NiCuS2 (P-4m2)
functional: r2SCAN
Cu 3d partial density of states at the Fermi level per eV per Cu atom: 0.41
Ni 3d partial density of states at the Fermi level per eV per Ni atom: 0.96
S 3p partial density of states at the Fermi level per eV per S atom: 0.56

Ba2Ag2In3 (C2/m)
functional: r2SCAN
Ba 5d partial density of states at the Fermi level per eV per Ba atom: 0.70
Ag 4d partial density of states at the Fermi level per eV per Ag atom: 0.059
In 5s partial density of states at the Fermi level per eV per In atom: 0.066
In 5p partial density of states at the Fermi level per eV per In atom: 0.49

Mg2YSi2 (I4/mmm)
functional: r2SCAN
Y 4d partial density of states at the Fermi level per eV per Y atom: 0.76
Si 3p partial density of states at the Fermi level per eV per Si atom: 0.32

LaY2Ge4 (Immm)
functional: r2SCAN
La 5d partial density of states at the Fermi level per eV per La atom: 0.49
La 4f partial density of states at the Fermi level per eV per La atom: 0.082
Y 4d partial density of states at the Fermi level per eV per Y atom: 0.44
Ge 4s partial density of states at the Fermi level per eV per Ge atom: 0.043
Ge 4p partial density of states at the Fermi level per eV per Ge atom: 0.24

Sn6Te3Se2S (C2/m)
functional: r2SCAN+rVV10
Sn 5s partial density of states at the Fermi level per eV per Sn atom: 0.001
Sn 5p partial density of states at the Fermi level per eV per Sn atom: 0.005
Te 5s partial density of states at the Fermi level per eV per Te atom: 0.001
Te 5p partial density of states at the Fermi level per eV per Te atom: 0.002
Se 4p partial density of states at the Fermi level per eV per Se atom: 0.002
S 3p partial density of states at the Fermi level per eV per S atom: 0.001

Y2As (Pnma)
functional: r2SCAN+rVV10
Y 4d partial density of states at the Fermi level per eV per Y atom: 0.67
As 4s partial density of states at the Fermi level per eV per As atom: 0.006
As 4p partial density of states at the Fermi level per eV per As atom: 0.083

Ir2BaB2 (I4/mmm)
functional: r2SCAN
Ba 5d partial density of states at the Fermi level per eV per Ba atom: 0.34
Ir 5d partial density of states at the Fermi level per eV per Ir atom: 0.19
B 2p partial density of states at the Fermi level per eV per B atom: 0.15

Ag3AuTe2 (P-1)
functional: r2SCAN+rVV10
Ag 4d partial density of states at the Fermi level per eV per Ag atom: 0.048
Au 5d partial density of states at the Fermi level per eV per Au atom: 0.056
Te 5s partial density of states at the Fermi level per eV per Te atom: 0.004
Te 5p partial density of states at the Fermi level per eV per Te atom: 0.36

Fe13O14 (R-3)
functional: r2SCAN+U
Fe 3d partial density of states at the Fermi level per eV per Fe atom: 0.85
O 2p partial density of states at the Fermi level per eV per O atom: 0.083

SnPt2Ce (P63/mmc)
functional: r2SCAN
Ce 5d partial density of states at the Fermi level per eV per Ce atom: 0.56
Ce 4f partial density of states at the Fermi level per eV per Ce atom: 2.50
Pt 5d partial density of states at the Fermi level per eV per Pt atom: 0.21
Sn 5s partial density of states at the Fermi level per eV per Sn atom: 0.030
Sn 5p partial density of states at the Fermi level per eV per Sn atom: 0.52

Al12Pd7Sr2 (P-6)
functional: r2SCAN
Sr 4d partial density of states at the Fermi level per eV per Sr atom: 0.42
Pd 4d partial density of states at the Fermi level per eV per Pd atom: 0.17
Al 3p partial density of states at the Fermi level per eV per Al atom: 0.38

InZn2Au6 (C2/m)
functional: r2SCAN
Au 5d partial density of states at the Fermi level per eV per Au atom: 0.072
Zn 3d partial density of states at the Fermi level per eV per Zn atom: 0.006
In 5s partial density of states at the Fermi level per eV per In atom: 0.15
In 5p partial density of states at the Fermi level per eV per In atom: 0.38

PtRh9Ni2 (P4/mmm)
functional: r2SCAN
Ni 3d partial density of states at the Fermi level per eV per Ni atom: 0.66
Rh 4d partial density of states at the Fermi level per eV per Rh atom: 1.13
Pt 5d partial density of states at the Fermi level per eV per Pt atom: 0.95

Sc4Pt2Cu (R-3m)
functional: r2SCAN
Sc 3d partial density of states at the Fermi level per eV per Sc atom: 0.73
Pt 5d partial density of states at the Fermi level per eV per Pt atom: 0.15
Cu 3d partial density of states at the Fermi level per eV per Cu atom: 0.18

ZrHfSc2N4 (P2/m)
functional: r2SCAN
Sc 3d partial density of states at the Fermi level per eV per Sc atom: 0.30
Hf 5d partial density of states at the Fermi level per eV per Hf atom: 0.36
Zr 4d partial density of states at the Fermi level per eV per Zr atom: 0.50
N 2p partial density of states at the Fermi level per eV per N atom: 0.083

Au4Sc3Si2 (C2/m)
functional: r2SCAN
Sc 3d partial density of states at the Fermi level per eV per Sc atom: 0.67
Au 5d partial density of states at the Fermi level per eV per Au atom: 0.076
Si 3p partial density of states at the Fermi level per eV per Si atom: 0.24